First-principles data

At the r2SCAN level, Ga4AgIr3Sr2 [P-4m2, No. 115] shows an enthalpy of formation of -0.5 eV/atom.
At the r2SCAN level, Cd3Be2SSe4 [Imm2, No. 44] shows an enthalpy of formation of -0.8 eV/atom.